First-principles data

crystal; space group; theory; result
AlSb; P63/mmc, No. 194; GGA-PBE; cell volume (Z = 2) 96.94 Å³
SrPtZn; P-62m, No. 189; PET-OMat-S (machine-learned potential); "volume of the unit cell 203.1 Å³; number of formula units Z 3"
Zr4TiZn; Cmmm, No. 65; r²SCAN; "cell volume V 246.9 Å³; number of atoms in the cell 12"
Sr4CoFeN4; P21/m, No. 11; r²SCAN; volume of the conventional unit cell (80 atoms) 1481 Å³
thiospinel CuNi2S4; -; r²SCAN; "conventional cell volume 869.7 Å³; number of formula units Z 8"
Li2BeGeO4; Pmn21, No. 31; r²SCAN; "unit cell volume 147.7 Å³; number of formula units Z 2"
Hf2N; P-3m1; r²SCAN; "cell volume 46.38 Å³; number of atoms in the cell 3"
WFeRh2; I4/mmm, No. 139; r²SCAN; "unit cell volume 110.3 Å³; number of formula units Z 2"
YNp2CN2; P4/nmm, No. 129; r²SCAN; "unit cell volume 185.0 Å³; number of formula units Z 2"
A15 W3Si; Pm-3n; PET-OMAD-S (machine-learned potential); unit cell volume (8 atoms) 117.8 Å³
BaFeTeO6; C2/c, No. 15; r2SCAN+U; "unit-cell volume (36 atoms) 537.8 Å³; volume per atom 14.94 Å³"
PbNb2O6; Pnma, No. 62; r²SCAN; "conventional cell volume 483.1 Å³; number of formula units Z 4; volume per atom 13.42 Å³"